| formula | space group | system | observed | method | remark | result |
|---|---|---|---|---|---|---|
| trigonal VWP2 | P-3m1, No. 164 | - | - | r2SCAN, for the best-conducting or the mean polarisation | - | energy of the lowest-lying plasmon mode for the most conducting or the mean polarization 23.05 eV |
| Ca2SnS3 | P21/c | - | - | HSE06 | - | cell volume per atom 24.0 A^3/atom |
| hexagonal TiNb2N3 | P-6m2, No. 187 | - | - | PBE | without LO-TO splitting | top zone-centre optical mode 607 cm-1 |
| elpasolite Rb2KBiF6 | - | - | - | HSE06 | - | magnetization M 0.00 Bohr magnetons per atom |
| LiNiF4 | P21/c | - | - | r2SCAN | - | theoretical density 3.89 g/cc; energy relative to competing phases -1 meV atom⁻¹; E_coh 4.02 eV atom⁻¹ |
| triclinic Sn3Se4S2 | P-1, No. 2 | nanosheet, number of layers: 1 | - | SevenNet-0+D3(BJ) (machine-learned potential) | - | cleavage energy 0.31 J m⁻² |
| 3C-SiC | F-43m | - | smallest direct gap 6.0 eV (cubic, 300 K) | HSE06 | - | calculated min. direct gap 5.755 eV |
| ZnSiN2 | P3m1 | at 1.5 GPa | - | HSE06@PBE | - | calculated VBM–CBM gap 2.28 eV |
| trigonal Th2N2Te | P-3m1, No. 164 | - | - | r2SCAN | - | magnetization M 0.00 Bohr magnetons per atom |
| rhombohedral cesium lead fluoride | - | - | - | HSE06 | - | calculated VBM–CBM gap 4.76 eV |
| tetragonal lithium amide | - | - | - | r2SCAN | - | high-frequency relative permittivity 2.60; lowest zone-centre optical mode frequency 118 cm-1; highest zone-centre vibrational frequency including the LO shift 3508 cm-1; mean polar phonon frequency 337 cm-1 |
| tetragonal Cs2Hg3PbBi4 | P4mm, No. 99 | - | - | r2SCAN+rVV10 | - | solar absorptance αs (flat surface) 44 %; plasmonic FOM (−Re ε/Im ε) at 633 nm 0.00; reflectance (633 nm) 45 %; light transmittance τv of a layer of thickness 10 nm under daylight illumination 40 %; ΔR between polarizations at 633 nm 1 points; second-highest principal plasma energy divided by the highest 1 |